Simulation summary

| crystal | symmetry | functional | result |
|---|---|---|---|
| Cu1 Pd1 Sc1 Si2 | I4̄m2 | r²SCAN | mean Bader basin volume (Sc) 11.5 Å³; mean Bader basin volume (Pd) 18.9 Å³; mean Bader basin volume (Cu) 13.1 Å³; mean Bader basin volume (Si) 16.4 Å³ |
| Br4 I2 K2 Re1 | C2/m | r2SCAN+rVV10 | mean Bader basin volume (K) 22.9 Å³; mean Bader basin volume (Re) 15.7 Å³; mean Bader basin volume (I) 45.4 Å³; mean Bader basin volume (Br) 36.9 Å³ |
| beta-Na₂ThF₆ | - | r²SCAN | mean Bader basin volume (Na) 8.3 Å³; mean Bader basin volume (Th) 16.2 Å³; mean Bader basin volume (F) 14.1 Å³ |
| ordered BaSn₀.₅Ge₀.₅ | P2₁/m | r²SCAN | mean Bader basin volume (Ba) 32.2 Å³; mean Bader basin volume (Sn) 43.2 Å³; mean Bader basin volume (Ge) 38.6 Å³ |
| Au1 Ca8 Zn2 | Cm | r²SCAN | mean Bader basin volume (Ca) 22.8 Å³; mean Bader basin volume (Au) 62.6 Å³; mean Bader basin volume (Zn) 61.9 Å³ |
| B1 Fe1 Nb1 | Pnma | r²SCAN | mean Bader basin volume (Nb) 12.5 Å³; mean Bader basin volume (Fe) 10.8 Å³; mean Bader basin volume (B) 10.5 Å³ |
| Ga1 Ni3 Zr2 | P6₃/mmc | r²SCAN | mean Bader basin volume (Zr) 14.2 Å³; mean Bader basin volume (Ni) 14.4 Å³; mean Bader basin volume (Ga) 14.8 Å³ |
| Ga1 Hf2 Mn3 | P6₃/mmc | r²SCAN | mean Bader basin volume (Hf) 16.3 Å³; mean Bader basin volume (Mn) 15.8 Å³; mean Bader basin volume (Ga) 18.2 Å³ |
| rock salt tin monotelluride | Fm3̄m | r2SCAN+rVV10 | mean Bader basin volume (Sn) 25.8 Å³; mean Bader basin volume (Te) 37.6 Å³ |
| La2Cu2AsO2S | P4mm | r²SCAN | mean Bader basin volume (La) 19.3 Å³; mean Bader basin volume (Cu) 13.6 Å³; mean Bader basin volume (As) 25.6 Å³; mean Bader basin volume (O) 12.9 Å³; mean Bader basin volume (S) 23.7 Å³ |
| NiAu2Bi4 | R-3m | r2SCAN+rVV10 | mean Bader basin volume (Ni) 13.9 Å³; mean Bader basin volume (Au) 24.4 Å³; mean Bader basin volume (Bi) 27.6 Å³ |
| C₆H₆N₄ | P2₁/c | r2SCAN+rVV10 | mean Bader basin volume (C) 9.6 Å³; mean Bader basin volume (H) 5.5 Å³; mean Bader basin volume (N) 14.6 Å³ |
| O12 P4 Th1 | P1̄ | r²SCAN | mean Bader basin volume (Th) 17.0 Å³; mean Bader basin volume (P) 2.8 Å³; mean Bader basin volume (O) 16.2 Å³ |
| Ga5 Ir1 Mg1 | P4/mmm | r²SCAN | mean Bader basin volume (Mg) 5.5 Å³; mean Bader basin volume (Ir) 23.6 Å³; mean Bader basin volume (Ga) 17.8 Å³ |
| Li4 Mn1 S8 Ti3 | R3̄m | r²SCAN | mean Bader basin volume (Li) 3.6 Å³; mean Bader basin volume (Mn) 10.5 Å³; mean Bader basin volume (Ti) 9.4 Å³; mean Bader basin volume (S) 26.3 Å³ |
| KLiPu2Cl8 | P2/m | r2SCAN+U | mean Bader basin volume (K) 20.9 Å³; mean Bader basin volume (Li) 4.2 Å³; mean Bader basin volume (Pu) 21.0 Å³; mean Bader basin volume (Cl) 35.6 Å³ |